DFT results

When monoclinic Na3VSeS3 (space group Cc, #9) is calculated with a learned potential, harmonic, on a structure that the potential relaxed and DFT didn't, the lowest optical phonon at Γ (negative if imaginary) by a learned potential is 29 cm⁻¹, the highest phonon at Γ without the LO shift by a learned potential is 513 cm⁻¹, the lowest phonon among the waves that double the cell (negative if imaginary) by a learned potential is 30 cm⁻¹, the top of the phonon spectrum by a learned potential is 513 cm⁻¹, the ratio of the lowest phonon gap's upper edge to its lower (1 if there is no gap) by a learned potential is 1.45 and the vibrational entropy at 298 K by a learned potential is 273.6 J/(mol K).